Computed values

At the r2SCAN+rVV10 shifted to the HSE06 gap level, Sr3SbCl3 (space group Pm-3m, no. 221) shows a zero-frequency electronic refractive index of 2.01, an electronic contribution to the dielectric constant of 4.06, a refractive index at a wavelength of 589 nm of 2.22, a photon energy at which the direct absorption coefficient reaches 1 μm⁻¹ of 2.41 eV, a calculated blueshift of the absorption onset from the bandgap of 0.00 eV and a photon energy at which the direct absorption coefficient reaches 10 μm⁻¹ of 2.79 eV.

At the vdW-DF-cx level, LaYSc2O6 (space group P4/mmm, no. 123) shows a harmonic average of the effective mass of holes over crystal directions of 0.716 m₀.

According to r2SCAN meta-GGA, SrAu3Ga3 (space group Pmmn, no. 59) has an ω_p of 4.77 eV, a r.m.s. Fermi speed of 7.21 ×10⁵ m/s, a λ × ρ_0 of 16.6 ×10⁻¹⁶ Ω m², a lowest plasma frequency ω_p of 4.29 eV, a max. plasma freq. of 5.44 eV and a best-axis ρλ of 12.7 ×10⁻¹⁶ Ω m².

According to r2SCAN meta-GGA, Zn4TeSe2S (space group I-42m, no. 121) has a powder SHG coefficient of 20.6 pm/V, a maximum second-order NLO coefficient d for co-polarized fundamental and SH waves of 28.1 pm/V and a Miller's delta of 0.118 pm/V.

According to r2SCAN with HSE06 band edges, a Zr-on-Sc substitution (Zr_{Sc}) in Cu2ScGaO4 (space group P-3m1, no. 164) has a (+1/0) CTL above the VBM of 2.46 eV and a (+1/0) CTL below the CBM of 0.06 eV.

At the r2SCAN meta-GGA level, CaNiIn2 (space group Cmcm) shows an ω_p of 4.52 eV, a r.m.s. Fermi speed of 6.01 ×10⁵ m/s, a λ × ρ_0 of 15.2 ×10⁻¹⁶ Ω m², a lowest plasma frequency ω_p of 3.72 eV, a max. plasma freq. of 5.11 eV and a best-axis ρλ of 12.5 ×10⁻¹⁶ Ω m².

At the r2SCAN meta-GGA level, Li2CdSn (space group F-43m, no. 216) shows an ω_p of 0.85 eV, a r.m.s. Fermi speed of 3.82 ×10⁵ m/s and a λ × ρ_0 of 290 ×10⁻¹⁶ Ω m².

At the HISS level, Nb3Ru2Mo2 (space group R-3m, no. 166) shows a calculated band gap of 0.0 eV.

At the r2SCAN+rVV10 level, a-YHfAlON (31.2 at.% Y, 9 at.% Hf, 2.6 at.% Al, 34.3 at.% O and 22.9 at.% N) (remark: a learned potential made the glass) shows a mass per unit volume of 5.991 g cm⁻³, an E of 113.729 GPa, an average cation CN of 5.531, a bond length averaged over all bonds of 2.253 angstrom and an energy of formation ΔE_f of -2.878 eV/atom.

According to DFT (PBEsol), MgZn4SSe4 (space group R3m, no. 160) (ε_biax = -1.5% in the (10-10) plane) has a cell volume per atom of 22 Å³/atom.

At the PBEsol+DMFT level, sulvanite-type Cu3VTe4 (space group P-43m) shows a maximum PM-phase persistent d-shell moment of 0.032 μB and a largest instantaneous d-electron local moment of 1.890 μB.

At the r2SCAN+U+rVV10 level, β-cobalt pyrophosphate shows a largest site-resolved magnetic moment of 2.63 μB, a saturation magnetization of 0.00 T and a min(E_non-FM) − E_FM of -3 meV per magnetic atom.

At the r2SCAN meta-GGA level, ZrSn2O6 (space group P-31m, no. 162) shows an a-axis lattice thermal conductivity at 300 K (r2SCAN, phonon BTE) of 17.68 W/(m K), a lattice thermal conductivity along the b axis at 300 K (BTE, r2SCAN) of 17.68 W/(m K), a lattice thermal conductivity along the c axis at 300 K (BTE, r2SCAN) of 15.59 W/(m K), a MFP below which phonons contribute 50% of κ_lat at 300 K (r²SCAN, BTE) of 76.2 nm, an average lattice thermal conductivity κ_L at 300 K without isotope scattering (Boltzmann transport equation, r2SCAN) of 17.45 W/(m K) and a four-phonon contribution to the total scattering rate of heat-carrying phonons at 300 K (BTE, r2SCAN) of 2.4 %.

According to MACE-MPA-0 (machine-learned potential), InCuS (space group R-3m, no. 166) has an E_form of 0.0 eV/atom.

At the r2SCAN+U level, Sr2CoMnO6 (space group I4/mmm, no. 139) shows an imaginary part of the dielectric constant due to interband transitions at 3 eV of 4.7 and an imaginary part of the dielectric constant due to interband transitions at 5 eV of 2.3.

At the r2SCAN meta-GGA level, Mg2VAu8 (space group C2/m) shows a nearest-neighbour Mg–Au distance of 2.81 angstrom, a nearest-neighbour V–Au distance of 2.83 angstrom and a minimum Au–Au interatomic distance of 2.84 angstrom.

At the r2SCAN meta-GGA level, Fe4CoB2P (space group I4/mcm, no. 140) (remark: metallic, and in good metals electrons carry most of the heat) shows a K/G of 1.95, a longitudinal speed of sound of 6.65 km s⁻¹, a transverse elastic wave velocity v_t of 3.67 km s⁻¹, an average speed of sound of 4.09 km s⁻¹, a Debye temperature of 576 K and a minimum lattice thermal conductivity κ_min of 1.7 W/(m K).

According to r2SCAN meta-GGA, LaPtAgAl5 (space group Imm2, no. 44) has a colour parameter L* of 82, a redness (a*) of -2, a CIELAB b* of 0.00 and a C* (CIELAB color) of 2.

According to r2SCAN+rVV10, the cubic Ir3Ge7(100)/tetragonal HgI2(001) interface has a shortest nearest-neighbor distance across the interface of 2.53 angstrom and an interface dipole Δ of -0.349 eV.

At the HSE06 hybrid DFT level, YCuZnAl2 (space group I4mm, no. 107) shows a cell volume per atom of 18 Å³/atom.

According to r2SCAN meta-GGA, Ni5SnS (space group P4/mmm, no. 123) has an elastic shear modulus of 60.4 GPa, an E of 163 GPa, a ν of 0.35, a crystal density of 8.63 g cm⁻³ and an inverse volume compressibility of 181 GPa.

At the DFT (PBEsol) level, a neutral Pt vacancy in Pt3In7 (space group Im-3m) shows a change in total cell magnetization due to one vacancy of 0.00 μB.

According to HSE06 hybrid DFT, Hf2AgZn2 (space group P4/mbm) has an average DOS within approximately ±0.2 eV of the Fermi level of 0.454 states/eV per atom.

At the r2SCAN+U level, MgNiGeO4 (space group Imma, no. 74) (remark: without LO-TO splitting) shows an ω_max(Γ) of 768 1/cm.